DFT results

r²SCAN predicts that a (100)-oriented surface of CsW2ReTe3 (space group P21/m) (remark: on (100), next to Cs and W) has a dissociative adsorption barrier of gas-phase H2 (r2SCAN) of 1.6 eV, an activation barrier Ea for H2(ads) dissociation calculated with the r2SCAN functional of 1.66 eV, a r2SCAN transition-state energy for H2 dissociation of 1.60 eV and an adsorption energy ΔE_ads of H2 dissociated into neighboring fragments, calculated with r2SCAN of 1.36 eV.